trigonal CV$_2$ in P$\bar{3}$m1 was studied in r²SCAN, where its cell volume V (Z = 1) equals 32.35 Å³ and its volume per atom equals 10.78 Å³.